Rb₂H₂Se [C2/c] was studied in LDA, where its θD from the mean sound velocity equals 150.7 K.
Within PET-OMat-S (machine-learned potential), Ni₅Fe [P4/mmm] (+3% biaxial strain in the (001) plane) is found to have a volume of 11.2 Å3/atom.
Within r2SCAN with HSE06 band edges, La on the Ca site in ZrCa₃Si₂O₉ [P2₁/c] (site 4e at 0.12 0.17 0.09) is found to have an emission FWHM at 300 K for hole capture in charge state 0 of 0.72 eV.
The (11-20) face of rhombohedral BiBaO₃ (12.4 Å film) was studied in vdW-DF2 (remark: doubtful: it includes the strain energy of another functional's geometry), where its surface energy σ equals 0.70 J m-2.
GaLiSeS [Cc] was studied in r2SCAN, where its E_hull equals 3 meV atom⁻¹, its cohesive energy of the solid equals 3.60 eV atom⁻¹ and its theoretical density equals 3.61 g cm⁻³.
Within HSE06+SOC, conduction electrons in LaOS [Cmce] is found to have a thermoelectric power (TEP) at 900 K with doping of 1e+18 per cubic centimetre of -785 μV K⁻¹, a thermoelectric power (TEP) at 900 K with doping of 1e+19 per cubic centimetre of -586 μV K⁻¹, a thermoelectric power (TEP) at 900 K with doping of 1e+20 per cubic centimetre of -388 μV K⁻¹ and a thermoelectric power (TEP) at 900 K with doping of 1e+21 per cubic centimetre of -189 μV K⁻¹.
Within r2SCAN, WO₃ [Cmcm] is found to have a heat of formation of -2.31 eV atom⁻¹. Experiment gives WO3 (P21/c) a formation enthalpy of -200 kcal/mol.
the Ti₃AlC (100) [Pm-3m]/Al (100) [Fm-3m] interface was studied in r2SCAN+rVV10, where its W_sep equals 2.59 J m-2, its minimum interfacial distance equals 2.61 Å and its V_CPD equals -0.705 eV.
Within r2SCAN, Ga on the Sn site (8-fold site) in Sn₅AgSr₂ [I4mm] (1 in 20) is found to have an a of 6.590 Å, a cell length c of 10.93 Å, a ⟨d⟩ from the doped site to its 8 NNs of 3.126 Å and a lattice volume change on a per-atom basis of -0.518 %.
Sn₄As₃ [R-3m] was studied in PBEsol+SOC, where its electron–phonon coupling constant λ equals 0.46, its Σλ_ν/λ for the three lowest phonon branches (ν = 1–3) equals 14 %, its superconducting transition temperature equals 0.55 K, its Tc (anisotropic) equals 0.61 K, its critical temperature Tc estimated with McMillan's equation equals 0.64 K and its Allen–Dynes Tc equals 0.66 K. Experimentally, Sn4As3 (R-3m) has a superconducting temperature of 1.2 K (laitakarite type).
Within r2SCAN+rVV10, vacancy-ordered double perovskite PtCs₂I₆ is found to have a zz component of the Cs electric-field-gradient tensor in its principal axis system of 0.00 ×10²¹ V/m², a zz component of the Pt electric-field-gradient tensor in its principal axis system of 0.00 ×10²¹ V/m², a zz component of the I electric-field-gradient tensor in its principal axis system of 82.0 ×10²¹ V/m², an I quadrupolar asymmetry parameter ηQ of 0.00, a modulus of the iodine nuclear quadrupole coupling e²Qq/h of 1365 MHz and a highest-frequency I NQR line of 409 MHz.
Within r2SCAN+rVV10, InBiS₂ [P2₁/m] is found to have a N(EF) with SOC of 0.02 per eV per atom.